Q: What does r2SCAN give for Zr3CuO (No. 63)?
A: The incompressibility is 150 GPa.

Task: estimate the r2SCAN result for LiTbSe2 (No. 166).
Answer: average volume per atom 23.3 A^3/atom